First-principles data

- Cd$_{2}$TeO$_{5}$ in No. 63: r2SCAN volume of the unit cell 464.0 Å³, number of formula units Z 4